Computed values

formula & space group & theory & electronic density of states at the Fermi level N(E_F) [per eV per atom] \\
\hline
ZnIrRu & I4mm, no. 107 & r²SCAN & 0.68 \\
Sm3Mn4Sn4 & Immm & r²SCAN & 0.54 \\
C14 PrMn2 & P63/mmc & r²SCAN & 0.63 \\
Ga₃CuSc₄ & R3̄m, no. 166 & r²SCAN & 0.68 \\
GaY₄Sb & C2/c, no. 15 & r²SCAN & 0.65 \\
InYbBa₂Se₅ & Cmc2₁, no. 36 & r2SCAN+rVV10 & 0.17 \\
SnPtRhNi & F4̄3m, no. 216 & r²SCAN & 0.80 \\
SnZn₅Ag₄ & Immm, no. 71 & r²SCAN & 0.28 \\
RuCoMg₂As₂ & Ibam, no. 72 & r²SCAN & 0.54 \\
NiB & Pnma, no. 62 & r²SCAN & 0.36 \\
Al₃Mn₄Ta₂C₃ & C2/c, no. 15 & r²SCAN & 0.41 \\
Ni3Pt & I4/mmm & r²SCAN & 1.24 \\
Y11Si10 & I4/mmm & r²SCAN & 0.52 \\
Mo₃W & P4/mmm, no. 123 & r²SCAN & 0.51 \\
Bi₄PtPd & P2₁/c, no. 14 & r2SCAN+rVV10 & 0.32 \\
Y₆C₂TeSe₃ & C2/m, no. 12 & r²SCAN & 0.36 \\
ZnAg₄F₇ & C2/m, no. 12 & r²SCAN & 0.39 \\
Al₂Sr₂Si & C2/m, no. 12 & r²SCAN & 0.27 \\
Sc₂Y & Cm, no. 8 & r²SCAN & 0.88 \\
LaNiIr & C2/m & r²SCAN & 0.44 \\
AgPdNb₃ & I4mm, no. 107 & r²SCAN & 0.56 \\
Sn₂Au₉Ba₃ & Immm, no. 71 & r²SCAN & 0.32 \\
Pt₄MnCa₂Si₃ & P4̄m2, no. 115 & r²SCAN & 0.40 \\
TiHfSi₂ & Pmn2₁, no. 31 & r²SCAN & 0.23 \\
Sn₃Te₂Se & Immm, no. 71 & r2SCAN+rVV10 & 0.009 \\
Pd2Au13 & P-1 & r²SCAN & 0.28 \\
BaCu2Sn & P63/mmc & r²SCAN & 0.36 \\
PaAg₂Tl₃Se₆ & C2/m, no. 12 & r2SCAN+rVV10 & 0.46 \\
Ti8PtSn2 & C2/m & r²SCAN & 0.88 \\
BaCr₃B₄O₁₂ & R32, no. 155 & r2SCAN+U & 0.41 \\
PuU₂Li₃S₆ & C2/m, no. 12 & r²SCAN & 0.21 \\
AlFe₄Ti₅ & P4/mmm, no. 123 & r²SCAN & 0.58 \\